Calculated properties

1. Al₂Ag (space group P3̄m1, no. 164): DFT (r2SCAN) E above hull 4 meV atom⁻¹, cohesive energy per atom 3.38 eV per atom, D(E_F) 0.24 per eV per atom, γ_bare 1.71 mJ/(mol K²), ρ 5.47 g/cm^3
2. PdNiFe (space group C2/m, no. 12): DFT (r2SCAN) E above hull 57 meV atom⁻¹, cohesive energy per atom 4.56 eV per atom, D(E_F) 0.61 per eV per atom, γ_bare 4.29 mJ/(mol K²), ρ 9.68 g/cm^3
3. InYGe₂ (space group P4/mmm, no. 123): DFT (r2SCAN) E above hull 101 meV atom⁻¹, cohesive energy per atom 3.99 eV per atom, D(E_F) 0.45 per eV per atom, γ_bare 4.20 mJ/(mol K²), ρ 6.77 g/cm^3
4. Zn₃PdMg₂ (space group R3̄m, no. 166): DFT (r2SCAN) E above hull 0.0 meV atom⁻¹, cohesive energy per atom 2.40 eV per atom, D(E_F) 0.27 per eV per atom, γ_bare 3.78 mJ/(mol K²), ρ 6.09 g/cm^3
5. Ni₃Y₄Ge (space group Pmm2, no. 25): DFT (r2SCAN) E above hull 39 meV atom⁻¹, cohesive energy per atom 4.82 eV per atom, D(E_F) 0.72 per eV per atom, γ_bare 13.52 mJ/(mol K²), ρ 5.99 g/cm^3
6. RhTa₂Ti (space group P4mm, no. 99): DFT (r2SCAN) E above hull 55 meV atom⁻¹, cohesive energy per atom 6.89 eV per atom, D(E_F) 0.56 per eV per atom, γ_bare 5.24 mJ/(mol K²), ρ 12.94 g/cm^3, E_form (SOC) -0.383 eV per atom
7. AmTh₂As₃ (space group Immm, no. 71): r²SCAN+rVV10 E above hull 0.0 meV atom⁻¹, cohesive energy per atom 5.69 eV per atom, D(E_F) 0.39 per eV per atom, γ_bare 5.46 mJ/(mol K²), ρ 9.57 g/cm^3, E_form (SOC) -1.604 eV per atom
8. Fe₈Mo₃W (space group P3m1, no. 156): DFT (r2SCAN) E above hull 140 meV atom⁻¹, cohesive energy per atom 5.04 eV per atom, D(E_F) 0.69 per eV per atom, γ_bare 19.4 mJ/(mol K²), ρ 9.78 g/cm^3, E_form (SOC) 0.141 eV per atom
9. Au₁₇Sc₂ (space group R3̄m, no. 166): DFT (r2SCAN) E above hull 195 meV atom⁻¹, cohesive energy per atom 3.60 eV per atom, D(E_F) 0.39 per eV per atom, γ_bare 17.5 mJ/(mol K²), ρ 15.5 g/cm^3, E_form (SOC) -0.119 eV per atom
10. Sc6GaAs2S3 (space group C2/m): DFT (r2SCAN) E above hull 43 meV atom⁻¹, cohesive energy per atom 5.15 eV per atom, D(E_F) 0.28 per eV per atom, γ_bare 7.9 mJ/(mol K²), ρ 4.21 g/cm^3
11. MgCoRhAl (space group F-43m): DFT (r2SCAN) E above hull 106 meV atom⁻¹, cohesive energy per atom 4.37 eV per atom, D(E_F) 0.27 per eV per atom, γ_bare 2.52 mJ/(mol K²), ρ 6.62 g/cm^3
12. Al₂GaZnSc₄ (space group R3̄m, no. 166): DFT (r2SCAN) E above hull 26 meV atom⁻¹, cohesive energy per atom 3.95 eV per atom, D(E_F) 0.42 per eV per atom, γ_bare 8.00 mJ/(mol K²), ρ 4.05 g/cm^3
13. Ag2In4Sn (space group Cm): DFT (r2SCAN) E above hull 119 meV atom⁻¹, cohesive energy per atom 2.59 eV per atom, D(E_F) 0.41 per eV per atom, γ_bare 6.72 mJ/(mol K²), ρ 7.49 g/cm^3, E_form (SOC) 0.062 eV per atom
14. HfAu6Al (space group C2/m): DFT (r2SCAN) E above hull 57 meV atom⁻¹, cohesive energy per atom 4.15 eV per atom, D(E_F) 0.22 per eV per atom, γ_bare 4.08 mJ/(mol K²), ρ 16.58 g/cm^3, E_form (SOC) -0.356 eV per atom
15. Zn₆Cu₃Rh (space group P2₁/m, no. 11): DFT (r2SCAN) E above hull 45 meV atom⁻¹, cohesive energy per atom 2.77 eV per atom, D(E_F) 0.26 per eV per atom, γ_bare 6.1 mJ/(mol K²), ρ 8.81 g/cm^3
16. Cu2As2Se5 (space group C2/m): r²SCAN+rVV10 E above hull 72 meV atom⁻¹, cohesive energy per atom 3.19 eV per atom, D(E_F) 0.34 per eV per atom, γ_bare 7.29 mJ/(mol K²), ρ 5.38 g/cm^3
17. ZrV5Mo6 (space group Immm): DFT (r2SCAN) E above hull 91 meV atom⁻¹, cohesive energy per atom 5.28 eV per atom, D(E_F) 0.80 per eV per atom, γ_bare 22.6 mJ/(mol K²), ρ 8.54 g/cm^3
18. strontium monosilicide (SrSi) (space group Immm, no. 71): DFT (r2SCAN) E above hull 48 meV atom⁻¹, cohesive energy per atom 3.73 eV per atom, D(E_F) 0.28 per eV per atom, γ_bare 1.30 mJ/(mol K²), ρ 3.43 g/cm^3 [experimental value: SrSi (CrB type (CaSi isotype), Cmcm): density = 3.47 g/cm³ (single crystal, X-ray density)]
19. Sc5HfN6 (space group C2/m): DFT (r2SCAN) E above hull 0.0 meV atom⁻¹, cohesive energy per atom 6.80 eV per atom, D(E_F) 0.13 per eV per atom, γ_bare 3.6 mJ/(mol K²), ρ 5.93 g/cm^3, E_form (SOC) -2.196 eV per atom
20. Au₂Pt₂La₅ (space group Cmce, no. 64): DFT (r2SCAN) E above hull 42 meV atom⁻¹, cohesive energy per atom 5.16 eV per atom, D(E_F) 0.95 per eV per atom, γ_bare 20.25 mJ/(mol K²), ρ 9.79 g/cm^3, E_form (SOC) -0.952 eV per atom
21. Pd₉Y₂Te (space group P4/mmm, no. 123): DFT (r2SCAN) E above hull 36 meV atom⁻¹, cohesive energy per atom 4.60 eV per atom, D(E_F) 0.44 per eV per atom, γ_bare 12.4 mJ/(mol K²), ρ 10.29 g/cm^3, E_form (SOC) -0.639 eV per atom
22. Zn₇Au₆ (space group R3̄m, no. 166): DFT (r2SCAN) E above hull 85 meV atom⁻¹, cohesive energy per atom 2.51 eV per atom, D(E_F) 0.24 per eV per atom, γ_bare 7.3 mJ/(mol K²), ρ 13.41 g/cm^3, E_form (SOC) -0.141 eV per atom
23. UPdPt6 (space group P4/mmm): DFT (r2SCAN) E above hull 6 meV atom⁻¹, cohesive energy per atom 5.95 eV per atom, D(E_F) 0.72 per eV per atom, γ_bare 13.68 mJ/(mol K²), ρ 19.18 g/cm^3, E_form (SOC) -0.499 eV per atom
24. Cu₆LaBa₂ (space group P6/mmm, no. 191): DFT (r2SCAN) E above hull 80 meV atom⁻¹, cohesive energy per atom 3.51 eV per atom, D(E_F) 0.62 per eV per atom, γ_bare 13.14 mJ/(mol K²), ρ 6.35 g/cm^3
25. InPd₄Sr₂Ge₃ (space group P4̄m2, no. 115): DFT (r2SCAN) E above hull 24 meV atom⁻¹, cohesive energy per atom 4.11 eV per atom, D(E_F) 0.51 per eV per atom, γ_bare 12.0 mJ/(mol K²), ρ 7.55 g/cm^3
26. Sc6Pt5Al (space group P2/m): DFT (r2SCAN) E above hull 49 meV atom⁻¹, cohesive energy per atom 5.86 eV per atom, D(E_F) 0.59 per eV per atom, γ_bare 16.7 mJ/(mol K²), ρ 9.76 g/cm^3, E_form (SOC) -1.163 eV per atom
27. ZnAgSr₂ (space group P2₁/m, no. 11): DFT (r2SCAN) E above hull 6 meV atom⁻¹, cohesive energy per atom 2.22 eV per atom, D(E_F) 0.67 per eV per atom, γ_bare 6.36 mJ/(mol K²), ρ 4.57 g/cm^3
28. La₈SiAs₃Te₄ (space group R3̄m, no. 166): r²SCAN+rVV10 E above hull 0.0 meV atom⁻¹, cohesive energy per atom 5.40 eV per atom, D(E_F) 0.42 per eV per atom, γ_bare 15.7 mJ/(mol K²), ρ 6.14 g/cm^3, E_form (SOC) -1.781 eV per atom
29. Sn₂Sr₄N (space group I4₁/amd, no. 141): DFT (r2SCAN) E above hull 81 meV atom⁻¹, cohesive energy per atom 3.37 eV per atom, D(E_F) 0.36 per eV per atom, γ_bare 5.88 mJ/(mol K²), ρ 4.84 g/cm^3, E_form (SOC) -0.729 eV per atom
30. Ba5Nb5O14 (space group P2/m): DFT (r2SCAN) E above hull 69 meV atom⁻¹, cohesive energy per atom 6.39 eV per atom, D(E_F) 0.26 per eV per atom, γ_bare 14.9 mJ/(mol K²), ρ 6.63 g/cm^3
31. Pt₂RhTa (space group I4/mmm, no. 139): DFT (r2SCAN) E above hull 38 meV atom⁻¹, cohesive energy per atom 6.90 eV per atom, D(E_F) 0.56 per eV per atom, γ_bare 5.24 mJ/(mol K²), ρ 18.42 g/cm^3, E_form (SOC) -0.710 eV per atom
32. AlNbHf₂ (space group P4/mmm, no. 123): DFT (r2SCAN) E above hull 46 meV atom⁻¹, cohesive energy per atom 5.91 eV per atom, D(E_F) 0.68 per eV per atom, γ_bare 6.36 mJ/(mol K²), ρ 10.24 g/cm^3, E_form (SOC) -0.227 eV per atom